DFT results

According to r2SCAN, tetragonal ZnCr5S8 in I-4m2 has an rms thermal displacement of Zn atoms parallel to c at 298 K of 0.094 Å, an rms vibrational amplitude of zinc in a direction perpendicular to c at 298 K of 0.089 Å, an rms thermal displacement of Cr atoms parallel to c at 298 K of 0.088 Å, an rms vibrational amplitude of chromium in a direction perpendicular to c at 298 K of 0.076 Å, an rms thermal displacement of S atoms parallel to c at 298 K of 0.082 Å and an rms vibrational amplitude of sulfur in a direction perpendicular to c at 298 K of 0.079 Å.
At the r2SCAN level, Ba2Sb2O5 in P21/c shows a √⟨u_a²⟩ of O at 298 K of 0.124 Å, a root-mean-square displacement of oxygen atoms along b at 298 K of 0.119 Å and an rms thermal displacement of O atoms parallel to c at 298 K of 0.133 Å.
At the r2SCAN+U level, Sr6CoRu2O12 in C2/m shows a √⟨u_a²⟩ of Ru at 298 K of 0.053 Å, a root-mean-square displacement of ruthenium atoms along b at 298 K of 0.053 Å, an rms thermal displacement of Ru atoms parallel to c at 298 K of 0.059 Å, a √⟨u_a²⟩ of O at 298 K of 0.095 Å, a root-mean-square displacement of oxygen atoms along b at 298 K of 0.097 Å and an rms thermal displacement of O atoms parallel to c at 298 K of 0.090 Å.
According to r2SCAN, double perovskite Ca3TeO6 has a √⟨u_a²⟩ of Ca at 298 K of 0.082 Å, a root-mean-square displacement of calcium atoms along b at 298 K of 0.076 Å, an rms thermal displacement of Ca atoms parallel to c at 298 K of 0.087 Å, a √⟨u_a²⟩ of Te at 298 K of 0.055 Å, a root-mean-square displacement of tellurium atoms along b at 298 K of 0.053 Å and an rms thermal displacement of Te atoms parallel to c at 298 K of 0.056 Å.
At the r2SCAN+U level, rhombohedral NiTe6O13 in R-3 shows an rms thermal displacement of Ni atoms parallel to c at 298 K of 0.082 Å, an rms vibrational amplitude of nickel in a direction perpendicular to c at 298 K of 0.084 Å, an rms thermal displacement of Te atoms parallel to c at 298 K of 0.079 Å, an rms vibrational amplitude of tellurium in a direction perpendicular to c at 298 K of 0.090 Å, an rms thermal displacement of O atoms parallel to c at 298 K of 0.102 Å and an rms vibrational amplitude of oxygen in a direction perpendicular to c at 298 K of 0.105 Å.
According to r2SCAN+rVV10, RbCdBr3 in Pnma has a √⟨u_a²⟩ of Br at 298 K of 0.149 Å, a root-mean-square displacement of bromine atoms along b at 298 K of 0.143 Å and an rms thermal displacement of Br atoms parallel to c at 298 K of 0.141 Å.
At the r2SCAN level, K2Zr(IO3)6 in R-3 shows an rms thermal displacement of O atoms parallel to c at 298 K of 0.130 Å and an rms vibrational amplitude of oxygen in a direction perpendicular to c at 298 K of 0.134 Å.
According to r2SCAN, Y2GeO4(CO3) in P-1 has a √⟨u_a²⟩ of C at 298 K of 0.075 Å, a root-mean-square displacement of carbon atoms along b at 298 K of 0.075 Å, an rms thermal displacement of C atoms parallel to c at 298 K of 0.076 Å, a √⟨u_a²⟩ of O at 298 K of 0.085 Å, a root-mean-square displacement of oxygen atoms along b at 298 K of 0.090 Å and an rms thermal displacement of O atoms parallel to c at 298 K of 0.091 Å.
At the r2SCAN+rVV10 level, Mg2Sn2AsP3 in C2 shows a √⟨u_a²⟩ of As at 298 K of 0.106 Å, a root-mean-square displacement of arsenic atoms along b at 298 K of 0.100 Å, an rms thermal displacement of As atoms parallel to c at 298 K of 0.104 Å, a √⟨u_a²⟩ of P at 298 K of 0.101 Å, a root-mean-square displacement of phosphorus atoms along b at 298 K of 0.101 Å and an rms thermal displacement of P atoms parallel to c at 298 K of 0.101 Å.
According to r2SCAN+rVV10, monoclinic Bi2Hg3S2Cl8 in C2/m has a √⟨u_a²⟩ of Bi at 298 K of 0.118 Å, a root-mean-square displacement of bismuth atoms along b at 298 K of 0.125 Å, an rms thermal displacement of Bi atoms parallel to c at 298 K of 0.130 Å, a √⟨u_a²⟩ of Hg at 298 K of 0.141 Å, a root-mean-square displacement of mercury atoms along b at 298 K of 0.135 Å and an rms thermal displacement of Hg atoms parallel to c at 298 K of 0.173 Å.
According to r2SCAN, monoclinic SrMg2Ga2N4 in Cm has a √⟨u_a²⟩ of Sr at 298 K of 0.085 Å, a root-mean-square displacement of strontium atoms along b at 298 K of 0.084 Å, an rms thermal displacement of Sr atoms parallel to c at 298 K of 0.086 Å, a √⟨u_a²⟩ of Mg at 298 K of 0.072 Å, a root-mean-square displacement of magnesium atoms along b at 298 K of 0.068 Å and an rms thermal displacement of Mg atoms parallel to c at 298 K of 0.075 Å.
According to r2SCAN+rVV10, orthorhombic CaAl4Te7 in Pmn21 has a √⟨u_a²⟩ of Ca at 298 K of 0.169 Å, a root-mean-square displacement of calcium atoms along b at 298 K of 0.147 Å, an rms thermal displacement of Ca atoms parallel to c at 298 K of 0.154 Å, a √⟨u_a²⟩ of Al at 298 K of 0.118 Å, a root-mean-square displacement of aluminum atoms along b at 298 K of 0.124 Å and an rms thermal displacement of Al atoms parallel to c at 298 K of 0.124 Å.
According to r2SCAN+rVV10, monoclinic Rb6AlSb3 in P21/m has a √⟨u_a²⟩ of Rb at 298 K of 0.191 Å, a root-mean-square displacement of rubidium atoms along b at 298 K of 0.175 Å, an rms thermal displacement of Rb atoms parallel to c at 298 K of 0.182 Å, a √⟨u_a²⟩ of Al at 298 K of 0.138 Å, a root-mean-square displacement of aluminum atoms along b at 298 K of 0.129 Å and an rms thermal displacement of Al atoms parallel to c at 298 K of 0.134 Å.
According to r2SCAN, melilite-type Sr2ZnSi2O7 has an rms thermal displacement of Sr atoms parallel to c at 298 K of 0.084 Å, an rms vibrational amplitude of strontium in a direction perpendicular to c at 298 K of 0.089 Å, an rms thermal displacement of Zn atoms parallel to c at 298 K of 0.091 Å, an rms vibrational amplitude of zinc in a direction perpendicular to c at 298 K of 0.076 Å, an rms thermal displacement of Si atoms parallel to c at 298 K of 0.068 Å and an rms vibrational amplitude of silicon in a direction perpendicular to c at 298 K of 0.072 Å.
At the r2SCAN level, orthorhombic Ta2Pt3S8 in Pbam shows a √⟨u_a²⟩ of Pt at 298 K of 0.086 Å, a root-mean-square displacement of platinum atoms along b at 298 K of 0.086 Å, an rms thermal displacement of Pt atoms parallel to c at 298 K of 0.083 Å, a √⟨u_a²⟩ of Ta at 298 K of 0.079 Å, a root-mean-square displacement of tantalum atoms along b at 298 K of 0.081 Å and an rms thermal displacement of Ta atoms parallel to c at 298 K of 0.072 Å.
According to r2SCAN+rVV10, Cs5Br4Cl in Immm has a √⟨u_a²⟩ of Cl at 298 K of 0.184 Å, a root-mean-square displacement of chlorine atoms along b at 298 K of 0.213 Å and an rms thermal displacement of Cl atoms parallel to c at 298 K of 0.190 Å.